First-principles data

Eliashberg theory (on r²SCAN's linear response, with PBEsol's spin-orbit correction) run on Ir2Au (P-3m1) finished: r2SCAN electronic specific heat coefficient γ, including any spin-orbit correction = 7.73 mJ/(mol K²), anisotropic Eliashberg Tc with the r2SCAN functional (incl. SOC correction, if any) = 0.3 K, λ = 0.38, isotropic Migdal–Eliashberg critical temperature = 0.0 K, λ × mean-squared phonon energy from r2SCAN (SOC correction included, if any) = 94 meV², Allen-Dynes logarithmic average frequency ωln (r2SCAN, any SOC correction included) = 14.6 meV